rigid-ion Morse (force field) run on CoNiO2 in No. 166, under biaxial strain of +2.4% in the (0001) plane (remark: without LO-TO splitting) finished: highest optical phonon frequency at Γ = 799 cm^-1
GGA-PBEsol run on Pt2Rb3KH4 in No. 115, -1.6% strain applied along the [100] axis (remark: without LO-TO splitting) finished: highest optical phonon frequency at Γ = 2007 cm^-1